Computed values

| formula | symmetry | functional | compression modulus [GPa] |
|---|---|---|---|
| Rb<sub>4</sub>Pd<sub>2</sub>As<sub>3</sub>P | Pm, no. 6 | DFT-PBEsol | 22 |
| Y<sub>2</sub>SiS | I4<sub>1</sub>/amd, no. 141 | r²SCAN+rVV10 | 81 |